- CuIr2Ru in P4/mmm: r2SCAN energy above the hull (EAH) 69 meV per atom, E_coh per atom 6.07 eV per atom, total DOS at the Fermi energy 0.82 per eV per atom, Sommerfeld constant without mass enhancement 7.68 mJ/(mol K²), crystallographic density Dx 16.98 g/cm^3, E_form (SOC) 0.028 eV per atom
- MgCe2K3S6 in C2/m: r2SCAN+rVV10 energy above the hull (EAH) 13 meV per atom, E_coh per atom 4.55 eV per atom, total DOS at the Fermi energy 0.89 per eV per atom, Sommerfeld constant without mass enhancement 25.2 mJ/(mol K²), crystallographic density Dx 3.30 g/cm^3
- Mo4W5 in C2/m: r2SCAN energy above the hull (EAH) 5 meV per atom, E_coh per atom 6.93 eV per atom, total DOS at the Fermi energy 0.45 per eV per atom, Sommerfeld constant without mass enhancement 9.63 mJ/(mol K²), crystallographic density Dx 15.23 g/cm^3, E_form (SOC) 0.006 eV per atom
- MgCaSrAsP in Cmc21: r2SCAN+rVV10 entropy of lattice vibrations at 50 K 15.0 J/(mol K), entropy of lattice vibrations at 100 K 51.5 J/(mol K), entropy of lattice vibrations at 200 K 115.5 J/(mol K), entropy of lattice vibrations at 298 K 160.0 J/(mol K), entropy of lattice vibrations at 600 K 243.5 J/(mol K), entropy of lattice vibrations at 1000 K 306.5 J/(mol K)
- Cu2O3 in Fdd2: PET-OMAD-S (machine-learned potential) lowest ω_opt(Γ) (< 0 if imaginary) 134.2 cm-1, average linear thermal expansion coefficient at 300 K 6.150 ×10⁻⁶ K⁻¹, average Grüneisen parameter at 300 K 0.480, CP(T = 300 K) 94.90 J/(mol K), S_298.15 92.35 J/(mol K)
- Zr3GeO8 in I-42m: r2SCAN, quasi-harmonic to first order, at constant pressure, with the electrons' part, if any r2SCAN-calculated heat capacity Cp at 300 K 222 J/(mol K)
- GaZr2N in P63/mmc, element: Ga: r2SCAN, harmonic ω_upper/ω_lower of the lowest phonon gap (r2SCAN, 1 if none) 1.66, ZPVE (r²SCAN) 46.4 meV per atom, harmonic vibrational entropy at 298 K from r2SCAN 106.8 J/(mol K), centroid of the Ga-projected phonon DOS calculated with r2SCAN 130 cm-1, mean force constant of Ga (r2SCAN) 85 N/m, one-dimensional root-mean-square displacement of gallium at 0 K from r2SCAN 0.0477 Å
- Al7Co2Mn2 in C2/m, (001)-plane biaxial strain: -1%: PBEsol+DMFT Sommerfeld coefficient γ 75.69 mJ/(mol K²)